First-principles data

## Ag (001) bonded to lithiophosphate-structured Li3PO4 (010)
r2SCAN+rVV10 results
film–substrate separation: 2.56 angstrom